With DFT (r2SCAN), we obtain for the CaLu2Rh2GeSi2 (001) surface (Cmcm) a surface energy γ of 1.17 J/m2.
With r²SCAN+rVV10, we obtain for the (0001) surface of MnVTe3 (R-3) a surface energy γ of 0.47 J/m2.